Task: estimate the r²SCAN result for MgNbCo2 (space group Fm-3m).
Answer: second-order elastic constant C12 110.7 GPa, second-order elastic constant C44 98.71 GPa, maximum local spin moment 0.898 μ_B, Poisson's ratio νH in the Hill approximation 0.268, polycrystalline longitudinal sound velocity 6.196 km/s and transverse elastic wave velocity in the polycrystal 3.487 km/s